First-principles data

r2SCAN+rVV10 gives rhombohedral CaY2P (R-3m) a magnetic moment of 0.00 μ_B/atom.
r2SCAN predicts that trigonal BaCa2MgSi2O8 (P-3) has an absolute value of the nuclear quadrupole coupling constant of calcium of 0.975 MHz, a highest nuclear quadrupole resonance frequency of calcium of 0.209 MHz, a magnesium electric field gradient (V_zz) of 0.153 ×10²¹ V/m², a Mg quadrupolar asymmetry parameter η_Q of 0.00, an absolute value of the nuclear quadrupole coupling constant of magnesium of 0.736 MHz and a highest nuclear quadrupole resonance frequency of magnesium of 0.221 MHz.
r2SCAN gives CaLaPt2As2 (P-3m1) a ρ of 9.051 g/cm3, an average distance from each atom to its closest neighbor of 2.722 Å, a unit-cell edge length a of 4.289 Å, a c-axis lattice parameter of 8.281 Å and an average nearest-neighbor distance at the 3-coordinate Pt site of 2.477 Å.
r2SCAN gives the (100) surface of La4RuAu3 (Pm) (ending in half a plane of LaAu over La) a vacuum work function of 2.90 eV.
r2SCAN+rVV10 with HSE06 band edges predicts that tetragonal TaO2 (100) deposited on orthorhombic Si2N2O (010), fit 4 (remark: this method failed a lab check: a barrier's change between two metals on one substrate) has an n-type Schottky barrier height of 3.83 eV and a p-type Schottky barrier height of 2.82 eV.
HSE06 gives Cs2RbK3F6 (C2/m) a calculated energy band gap of 7.70 eV.
HSE06 predicts that rhombohedral CaLi4P2 (R-3m) has an electron effective mass of 0.41 m₀.
PBEsol predicts that cubic Pd2InAl (Fm-3m) has a resistivity ρ at 300 K of 11.2 uOhm cm.
r2SCAN+U+rVV10 predicts that monoclinic FrTiCl3 (C2/m) has an elastic modulus c46 of 0.0 GPa.
PBEsol gives rhombohedral Cu2Zn3 (R-3m) a minimum optical phonon frequency ω_min at the Γ point (imaginary modes negative) of 103.1 cm⁻¹.
r2SCAN+rVV10 predicts that Tl2CuPaSe4 (P2/m) has an electron effective mass m_e* at 8° from the (001) normal of 0.92 m₀, an electron mass 8° off the a-axis of 2.6 m₀ and an electron effective mass along b of 3.6 m₀.
r2SCAN with HSE06 band edges gives a F dopant on a S site (F_S) in orthorhombic Ag2HgSiS4 (Pmn21) (2a site (0, 0.39, 0.87), most favorable growth conditions for the defect) a formation energy with the Fermi level at midgap of 0.69 eV.